Computed values

DFT-r2SCAN run on Mg2Lu [P4/nmm] (remark: the magnetic order is undecided) finished: net magnetic moment = 0.31 μB/formula unit
DFT-r2SCAN run on Cd2Mg4Y2Te [I4/mmm] (remark: the magnetic order is undecided) finished: total spin moment = 1.39 μB per formula unit
DFT-r2SCAN run on MgTi3O [P4/mmm] finished: net moment = 0.00 μB per formula unit
DFT-r2SCAN run on AlFe5Ti4 [P4/mmm] finished: magnetic moment = 0.00 μB per formula unit
BEEF-vdW run on GaCo2Fe [Fm-3m] finished: net moment = 5.03 μB/formula unit
DFT-r2SCAN run on BaNbAsO5 [Pnma] finished: net moment = 0.00 μB per formula unit
DFT-r2SCAN run on BeZrSi [Pnma] finished: total magnetic moment = 0.00 μB per formula unit
r2SCAN+rVV10 run on Cu2AgNa3O6 [P-1] finished: net moment = 0.00 μB per formula unit
DFT-r2SCAN run on PbNi2InO6 [R3] finished: magnetic moment = 3.0 μB/formula unit
DFT-r2SCAN run on NbLaSi3 [P6_3/mmc] finished: net magnetic moment per formula unit = 0.00 μB
r2SCAN+U+rVV10 run on ZnCuCs2Cl6 [I4/mmm] finished: net magnetic moment = 0.00 μB per formula unit
DFT (LDA) run on VInAs2I2 [Cm] (remark: another spin order may be lower) finished: total spin moment per formula unit = 0.71 μB
SCAN+rVV10 run on Cu2Ni2Ir [Imm2] (remark: another spin order may be lower) finished: net moment = 1.60 μB per formula unit
DFT-r2SCAN run on Sn2ZnV2 [Pbcm] finished: magnetic moment per formula unit = 0.00 μB
r2SCANh run on HgCaO2 [R-3m] finished: magnetic moment = 0.00 μB/formula unit
DFT-PBE run on ReCrEuB6 [Imm2] finished: magnetic moment = 6.11 μB/formula unit
DFT-PBE run on Cs6Pd2Pt [Cmcm] finished: magnetic moment per formula unit = 0.00 μB
DFT-r2SCAN run on Ni3PrO6 [C2] (remark: 4f moments left out) finished: net moment = 0.00 μB/formula unit
DFT-r2SCAN run on RhLaCa2 [Pnma] finished: magnetic moment per formula unit = 0.00 μB
DFT-r2SCAN run on ZnFeLa4O8 [P1] (remark: another spin order may be lower) finished: magnetic moment = 4.00 μB/formula unit
DFT-r2SCAN run on Sr3SnRuO7 [I4mm] finished: total magnetic moment per formula unit = 2.0 μB
DFT-HSE06 run on Ir3Fe [P6_3/mmc] (remark: not the ground state) finished: magnetic moment = 3.81 μB/formula unit
r2SCAN+rVV10 run on anti-K2NiF4-type Sr4P2O finished: total magnetic moment = 0.00 μB/formula unit
r2SCAN+rVV10 run on half-Heusler SnIrTa finished: total magnetic moment = 0.00 μB/formula unit